DFT results

Crystal & Space group & Method & Result \\
\hline
La3RhO7 & Cmcm & r²SCAN & cell volume 631.8 Å³; number of atoms in the cell 44 \\
Zr2Co2Zn & C2/m & r²SCAN & conventional cell volume 155.9 Å³; number of atoms in the cell 10; volume per atom 15.59 Å³ \\
In2SeS & R3m & PET-OMat-S+D3(BJ) (machine-learned potential) & cell volume (hexagonal axes) 333.2 Å³; number of atoms in the cell 12; volume per atom 27.77 Å³ \\
Li4Mg3O5 & R-3m & BEEF-vdW & unit cell volume (hexagonal axes) 324.4 Å³; number of atoms in the cell 36; volume per atom 9.010 Å³ \\